First-principles data

Within r2SCAN+rVV10, amorphous Ge13Te52S35 (remark: a learned potential made the glass) is found to have a static relative permittivity of 23.1. Within DFT (r2SCAN), ZnTa2O6 (Pbcn) is found to have a band gap pressure coefficient of -8.4 meV/GPa, a calculated derivative of the band gap with respect to ln V of 1.52 eV, a calculated derivative of the smallest direct gap with respect to ln V of 0.79 eV and an inverse volume compressibility of 181 GPa. Ba3Nb2O2(PO4)4 (P-1, #2) (temperature: 300 K) was studied in DFT (r2SCAN), where its median mean free path (MFP) of heat-conducting phonons equals 2.3 nm, its median velocity of the phonons responsible for heat conduction equals 2.0 km/s and its median τ of heat-carrying phonons equals 1.4 ps. ZnIn2Ga8 (P4/mmm, #123) was studied in DFT (r2SCAN), where its plasma frequency ω_p equals 7.65 eV, its RMS Fermi velocity equals 11.3 ×10⁵ m/s, its λ × ρ_0 equals 10.0 ×10⁻¹⁶ Ω m², its minimum unscreened plasma frequency equals 5.83 eV, its plasma frequency along the direction where it is highest equals 8.42 eV and its product of resistivity and electron mean free path along the most favourable axis equals 8.45 ×10⁻¹⁶ Ω m². TaRuSi (Ima2) was studied in DFT (r2SCAN), where its electronic DOS at the Fermi energy equals 0.58 per eV per atom. Within r2SCAN+rVV10, Sr6N2Te3 (R-3c) is found to have a minimum strontium–nitrogen bond distance d_min of 2.54 angstrom and a minimum strontium–tellurium bond distance d_min of 3.42 angstrom. Electrons in GaAl4Sb5 (Imm2) was studied in HSE06 + SOC, where its thermoelectric power (TEP) at 300 K with doping of 1e+18 per cubic centimetre equals -465 μV K⁻¹, its thermoelectric power (TEP) at 300 K with doping of 1e+19 per cubic centimetre equals -278 μV K⁻¹, its thermoelectric power (TEP) at 300 K with doping of 1e+20 per cubic centimetre equals -127 μV K⁻¹ and its thermoelectric power (TEP) at 300 K with doping of 1e+21 per cubic centimetre equals -49 μV K⁻¹. Within r2SCAN + SOC, CdAu2I4 (I-4, #82) is found to have a SO split-off energy of 0.39 eV, a magnitude of the valence-band spin splitting of 0.00 meV, a CB spin splitting of 0.00 meV and a spin-splitting parameter α of the conduction band of 0.12 eV Å. The (110) facet of Ce3Si2S8Br (C2/c, #15) (terminated by a half layer of Br, with Ce beneath) was studied in DFT (r2SCAN), where its energy of filled surface states above the top of the valence band equals 0.53 eV and its half the trace of the surface stress tensor (tensile positive) equals -0.1 N/m. TiV2C (Cmcm, #63) was studied in DFT (r2SCAN), where its EFG V_zz (Ti) equals -2.65 ×10²¹ V/m², its EFG asymmetry (Ti) equals 0.97, its Ti quadrupolar coupling constant C_Q (absolute value) equals 15.8 MHz, its highest NQR transition frequency for Ti equals 3.05 MHz, its EFG V_zz (V) equals 2.09 ×10²¹ V/m² and its EFG asymmetry (V) equals 0.50. An Al-for-Si substitution in ordered ZnSn0.5Si0.5N2 (Pmn21, #31) (chemical potentials set by the host's decomposition products) was studied in r2SCAN with HSE06 band edges (remark: further charges may be stable), where its formation energy (charge -1, Fermi level at VBM) equals 2.07 eV. LaScRhSi2 (I-4m2, #119) was studied in DFT (r2SCAN), where its CIELAB lightness equals 77, its redness (a*) equals 0.00, its b* (CIELAB color) equals 3 and its C*_ab equals 3.